Sn<sub>3</sub>Rh<sub>4</sub>MgSr<sub>2</sub> [P-4m2] / r²SCAN / incompressibility 94 GPa
Al<sub>6</sub>NbZr [P4/mmm] / r²SCAN / incompressibility 122 GPa
PbNi<sub>5</sub>Ge [P4/mmm] / HSE / incompressibility 164 GPa
MgGdCsTe<sub>3</sub> [Cmcm] / r²SCAN / incompressibility 19 GPa
PtPdZr<sub>6</sub> [I4/mmm] / r²SCAN / incompressibility 120 GPa
SnNaAs [P3m1] / GGA-PBEsol / incompressibility 29 GPa
InPS2Se2 [P1] / r²SCAN / incompressibility 20 GPa
TiGeTe [P4/nmm] / r²SCAN / incompressibility 41 GPa
CuIr<sub>3</sub>La<sub>2</sub>Si<sub>4</sub> [P-4m2] / r²SCAN / incompressibility 157 GPa
Al<sub>2</sub>In<sub>2</sub>AsP<sub>3</sub> [P-4m2] / r²SCAN / incompressibility 76 GPa
Al<sub>4</sub>WTi<sub>3</sub> [C2/m] / EAM (force field) / incompressibility 96 GPa
Ti3CrCo4Si4 [Pm] / r²SCAN / incompressibility 176 GPa
GaPd<sub>6</sub>Y [P4/mmm] / r²SCAN / incompressibility 153 GPa
In<sub>2</sub>GeS<sub>4</sub> [C2/m] / r²SCAN / incompressibility 58 GPa
NiFeSi2O6 [C2/c] / r²SCAN+U / incompressibility 110 GPa
Zn<sub>8</sub>Ag<sub>3</sub>Y<sub>3</sub> [Immm] / r²SCAN / incompressibility 87 GPa